compound & functional & remark & result \\
\hline
Te0.39Se0.37Sb0.24 glass & r2SCAN+rVV10 & a learned potential made the glass & harmonic lattice specific heat CV at 500 K 0.228 J/g·K; harmonic lattice specific heat CV at 600 K 0.229 J/g·K \\
Nb0.11Te0.89Ox glass & r2SCAN+rVV10 & a learned potential made the glass & harmonic lattice specific heat CV at 500 K 0.439 J/g·K; harmonic lattice specific heat CV at 600 K 0.452 J/g·K \\
In0.56Zn0.2Mg0.19Ga0.05Ox glass & r2SCAN+rVV10 & a learned potential made the glass & harmonic lattice specific heat CV at 100 K 0.184 J/g·K; harmonic lattice specific heat CV at 150 K 0.274 J/g·K; harmonic lattice specific heat CV at 200 K 0.343 J/g·K; harmonic lattice specific heat CV at 250 K 0.392 J/g·K; harmonic lattice specific heat CV at 300 K 0.427 J/g·K; harmonic lattice specific heat CV at 400 K 0.469 J/g·K \\
Co0.45Fe0.29P0.17B0.09 glass & DFT (r2SCAN) & a learned potential made the glass & harmonic lattice specific heat CV at 500 K 0.485 J/g·K; harmonic lattice specific heat CV at 600 K 0.492 J/g·K \\